monoclinic FeCoNi4 (space group C2/m) was studied in PBEsol, where its cell volume equals 125.8 Å³ and its number of atoms in the cell equals 12. Within PBE+D3, wolframite-type InTaO4 is found to have a unit cell volume of 147.2 Å³ and a number of formula units Z of 2. rhombohedral SiCl3 (space group R-3) was studied in LDA, where its conventional cell volume (hexagonal axes, Z = 6) equals 572.2 Å³ and its volume per atom equals 23.84 Å³. tetragonal ZrPd6In (space group P4/mmm) was studied in r2SCAN, where its volume of the conventional unit cell equals 128.0 Å³, its number of atoms in the cell equals 8 and its volume per atom equals 16.00 Å³. Within LDA, cubic ZrTi3N4 (space group Pm-3m) is found to have a cell volume (8 atoms) of 78.64 Å³. rhombohedral Au4PbP10 (space group R3m) was studied in r2SCAN, where its unit cell volume (hexagonal axes) equals 926.5 Å³, its number of atoms in the cell equals 45 and its volume per atom equals 20.59 Å³. Within r2SCAN, monoclinic KCu5S3 (space group C2/c) is found to have a volume of the unit cell of 1920 Å³ and a number of atoms in the cell of 108. Within SevenNet-l3i5 (machine-learned potential), orthorhombic NiPt2Ag5 (space group Cmmm) is found to have a unit cell volume of 264.2 Å³ and a number of atoms in the cell of 16. Within PBEsol, cubic AsS (space group Fm-3m) is found to have a cell volume V of 150.2 Å³ and a number of formula units Z of 4. Within PBE, cubic Zn4Se3S (space group Pm-3m) is found to have a unit cell volume of 149.0 Å³ and a number of formula units Z of 1. trigonal CdHgTe2 (space group P3m1) was studied in PET-OMat-S (machine-learned potential), where its volume of the unit cell equals 146.8 Å³ and its number of atoms in the cell equals 4. trigonal LiAgMnCl6 (space group P-31c) was studied in r²SCAN+U, where its unit cell volume equals 385.2 Å³, its number of formula units Z equals 2 and its volume per atom equals 21.40 Å³. tetragonal PdNi3 (space group P4/mmm) was studied in PBE, where its unit cell volume equals 96.88 Å³ and its number of formula units Z equals 2. Within PBE+D3(BJ), trigonal InGa3SeS3 (space group P3m1) is found to have a cell volume of 188.4 Å³ and a number of formula units Z of 1. Within PBEsol, Pb3Hg2S5 (space group I4/mmm) is found to have a unit cell volume (Z = 2) of 474.2 Å³. chalcopyrite CdSiAs2 (space group I-42d) was studied in PBEsol, where its conventional cell volume (Z = 4) equals 378.4 Å³. rhombohedral Li4BaAs2 (space group R-3m) was studied in PBEsol, where its unit-cell volume (hexagonal axes) equals 421.9 Å³, its number of formula units Z equals 3 and its volume per atom equals 20.09 Å³. Within PBEsol, tetragonal Au4Cu3Li (space group I4/mmm) is found to have a cell volume V of 227.6 Å³ and a number of formula units Z of 2. Within PBEsol, NbTi4Mo5 (space group P4/mmm) is found to have a unit cell volume of 154.9 Å³ and a number of atoms in the cell of 10. rhombohedral Ag3ScCl6 (space group R-3) was studied in PBEsol, where its cell volume V (hexagonal axes, Z = 3) equals 676.6 Å³. Within r²SCAN+U, triclinic Rb2CuTi2F12 (space group P-1) is found to have a cell volume V of 501.8 Å³ and a number of atoms in the cell of 34. Within r2SCAN, rhombohedral SmCu(CN2)2 (space group R-3m) is found to have a cell volume (hexagonal axes, 24 atoms) of 396.5 Å³. Within r²SCAN+rVV10, tetragonal Cu2TiTe4 (space group I-42m) is found to have a volume of the unit cell of 393.1 Å³, a number of atoms in the cell of 14 and a volume per atom of 28.08 Å³. In2Te (space group P-3m1) was studied in r²SCAN+rVV10, where its volume of the conventional unit cell (6 atoms) equals 206.5 Å³.